Simulation summary

| compound | space group | functional | remark | reflectance at 633 nm by DMFT [%] | gap of the paramagnet in DMFT's optics [eV] |
|---|---|---|---|---|---|
| Na2Ni3O5 | P-1 | r2SCAN+DMFT at 600 K with no U on the anions | as a metal, which may be false | 22 | 0.0 |